DFT results

- cubic MnCu$_2$Ag (Fm-3m): DFT-r2SCAN unit-cell volume (Z = 4) 221.9 Å³
- tetragonal RbBaCuC$_4$ (I4mm): DFT-HSE06 unit-cell volume 347.2 Å³, number of formula units Z 2
- monoclinic Mn$_2$As$_3$O$_6$Cl (P2/c): r2SCAN+U+rVV10 unit-cell volume 751.7 Å³, number of formula units Z 4
- cubic Zr$_2$MoRu (Fm-3m): DFT-HSE06 unit-cell volume 281.1 Å³, number of formula units Z 4, volume per atom 17.57 Å³
- tetragonal KScRu$_2$O$_6$ (I-42m): DFT-r2SCAN unit-cell volume (20 atoms) 228.2 Å³
- PbSi5C5Sn (P3): DFT-PBE unit-cell volume (12 atoms) 163.1 Å³
- CaSc2Zn9 (C2/m): MACE-MPA-0 (machine-learned potential) unit-cell volume 411.2 Å³, number of formula units Z 2
- tetragonal TaNb$_4$Mo$_5$ (P4/mmm): DFT-r2SCAN unit-cell volume 166.9 Å³, number of formula units Z 1
- TiSiNbGe3 (C2): PET-OMat-S (machine-learned potential) unit-cell volume (Z = 2) 190.7 Å³
- CsCl-type ScCu: B3LYP unit-cell volume (Z = 1) 35.44 Å³, volume per atom 17.72 Å³
- tetragonal Ge$_2$C (I-4m2): PET-OMAD-S (machine-learned potential) unit-cell volume 179.5 Å³, number of formula units Z 4
- monoclinic Ca$_2$Pt$_2$Ga (C2/c): DFT-r2SCAN unit-cell volume (Z = 4) 422.0 Å³